Calculated properties

CoPt(101) (P4/mmm)/FeB(001) (Pnma) by r2SCAN+rVV10 → work of separation 3.97 J m⁻², shortest interatomic distance across the interface 2.06 angstrom, contact potential difference Φ(film) − Φ(substrate) 0.473 eV
Fm-3m TiN(100) on P-3m1 CaI2(0001) by r2SCAN+rVV10 (remark: this method failed a lab check: work of separation) → work of separation 0.30 J m⁻²
P212121 GeF2(011) on P42/mnm NiF2(100) by r2SCAN+rVV10 → work of separation 0.616 J m⁻², shortest interatomic distance across the interface 2.00 angstrom, interfacial dipole shift -0.710 eV
YB₂(101̄1) (P6/mmm)/Ag₂O(110) (Pn3̄m) by r2SCAN+rVV10 (remark: this method failed a lab check: work of separation) → work of separation 4.46 J m⁻²
PbI₂(0001) (P6₃mc) [4H polytype]/Ge(111) (Fd3̄m) by r2SCAN+rVV10 → work of separation 0.265 J m⁻², shortest interatomic distance across the interface 3.22 angstrom, interfacial dipole shift -0.496 eV
Nb₄O₅(100) (P4₂/nmc)/CuAu₃(110) (Pm3̄m) by r2SCAN+rVV10 → work of separation 3.20 J m⁻², shortest interatomic distance across the interface 2.02 angstrom, contact potential difference Φ(film) − Φ(substrate) -1.09 eV
Na(100) (Im3̄m)/Ba₂PdF₆(100) (Cmce) by r2SCAN+rVV10 (remark: this method failed a lab check: work of separation) → work of separation 0.813 J m⁻²
Nb₂Se(001) (C2/m)/TiN(100) (Fm3̄m) by r2SCAN+rVV10 → work of separation 1.18 J m⁻², shortest interatomic distance across the interface 2.30 angstrom, contact potential difference Φ(film) − Φ(substrate) 0.744 eV
BaZrO₃(100) (Pm3̄m)/InP(100) (F4̄3m), fit 2 by r2SCAN+rVV10 → work of separation 1.19 J m⁻², shortest interatomic distance across the interface 2.13 angstrom, interfacial dipole shift -0.562 eV
I-42d AgAlSe2(101) on Pa-3 RuSe2(100) by r2SCAN+rVV10 → work of separation 0.59 J m⁻², shortest interatomic distance across the interface 2.58 angstrom, interfacial dipole shift 0.12 eV
F-43m GaSb(110) on I4/mmm Ba2SnO4(001) by r2SCAN+rVV10 → work of separation 0.34 J m⁻², shortest interatomic distance across the interface 2.12 angstrom, interfacial dipole shift 2.48 eV
ZrGe₂(010) (Cmcm)/GaN(112̄0) (P6₃mc) by r2SCAN+rVV10 (remark: this method failed a lab check: work of separation) → work of separation 2.75 J m⁻²
MgCl₂(0001) (P3̄m1)/Cu₂CdSiS₄(010) (Pmn2₁) by r2SCAN+rVV10 → work of separation 0.212 J m⁻², shortest interatomic distance across the interface 3.51 angstrom, interfacial dipole shift -0.106 eV
P6222 NbSi2(0001) on P6/mmm YbSi2(11-20) by r2SCAN+rVV10 → work of separation 2.30 J m⁻², shortest interatomic distance across the interface 2.30 angstrom
WS₂(0001) (P6₃/mmc)/RbSmSe₂(0001) (R3̄m) by r2SCAN+rVV10 → work of separation 0.269 J m⁻², shortest interatomic distance across the interface 3.33 angstrom, interfacial dipole shift 2.44 eV
HfTe₂(0001) (P3̄m1)/Sb(0001) (R3̄m) by r2SCAN+rVV10 → work of separation 0.288 J m⁻², shortest interatomic distance across the interface 3.56 angstrom, contact potential difference Φ(film) − Φ(substrate) 0.473 eV
KHoS₂(101̄4) (R3̄m)/CdZnTe₂(112) (P4̄m2) [zincblende (110)] by r2SCAN+rVV10 → work of separation 0.42 J m⁻², shortest interatomic distance across the interface 2.59 angstrom, interfacial dipole shift -1.08 eV
P-3m1 SrMg2Sb2(0001) on P-3m1 La2O3(01-11), fit 2 by r2SCAN+rVV10 → work of separation 1.01 J m⁻², shortest interatomic distance across the interface 1.99 angstrom, interfacial dipole shift 1.33 eV
I4/mcm Fe2B(211) on Fm-3m La(100) by r2SCAN+rVV10 → work of separation 3.18 J m⁻², shortest interatomic distance across the interface 2.75 angstrom, contact potential difference Φ(film) − Φ(substrate) 1.95 eV
Cs(100) (Im3̄m)/BaZrO₃(100) (Pm3̄m) by r2SCAN+rVV10 (remark: this method failed a lab check: work of separation) → work of separation 0.42 J m⁻²
Si-terminated CoSi(111) (FeSi type)/Pb(111) interface by r2SCAN+rVV10 → work of separation 1.74 J m⁻², work of adhesion (capped at twice the metal surface energy) 0.93 J m⁻², Young's contact angle 0 °, vertical distance across the interface 1.78 angstrom
Ba₂PbO₄(001) (I4/mmm)/BaZrO₃(100) (Pm3̄m), fit 2 by r2SCAN+rVV10 → work of separation 0.992 J m⁻², shortest interatomic distance across the interface 2.08 angstrom, interfacial dipole shift -2.02 eV
Mo(100) (Im3̄m)/CuAlTe₂(001) (I4̄2d) by r2SCAN+rVV10 (remark: this method failed a lab check: work of separation) → work of separation 2.49 J m⁻²
Ir(111) (Fm3̄m)/Ir₃Si(101) (I4/mcm) by r2SCAN+rVV10 → work of separation 5.12 J m⁻², shortest interatomic distance across the interface 2.58 angstrom, contact potential difference Φ(film) − Φ(substrate) 0.481 eV
Sr₂B₂O₅(001) (P2₁/c)/GaP(110) (F4̄3m) by r2SCAN+rVV10 → work of separation 1.19 J m⁻², shortest interatomic distance across the interface 2.01 angstrom, interfacial dipole shift -3.39 eV
Ru(0001) (P6₃/mmc)/InGaZnO₄(112̄0) (R3m) by r2SCAN+rVV10 (remark: this method failed a lab check: work of separation) → work of separation 1.76 J m⁻²
Au(111) (Fm3̄m)/TiSi(110) (Pnma) by r2SCAN+rVV10 → work of separation 2.61 J m⁻², shortest interatomic distance across the interface 2.43 angstrom, contact potential difference Φ(film) − Φ(substrate) 1.12 eV
Al(111) (Fm3̄m)/CuS(0001) (P6₃/mmc) by r2SCAN+rVV10 → work of separation 1.46 J m⁻², shortest interatomic distance across the interface 2.41 angstrom
Sn(101) (I4₁/amd)/P(010) (Cmce) by r2SCAN+rVV10 (remark: this method failed a lab check: work of separation) → work of separation 0.505 J m⁻²
Cu₂GeTe₃(010) (Imm2)/Sb₂Se₃(100) (Pnma) by r2SCAN+rVV10 (remark: this method failed a lab check: work of separation) → work of separation 0.22 J m⁻²
Sr₃GeO(100) (Pnma)/SiGe(110) (F4̄3m) by r2SCAN+rVV10 → work of separation 1.37 J m⁻², shortest interatomic distance across the interface 3.20 angstrom
Zr(0001) (P6₃/mmc)/La₂O₃(0001) (P3̄m1) by r2SCAN+rVV10 (remark: this method failed a lab check: work of separation) → work of separation 1.65 J m⁻²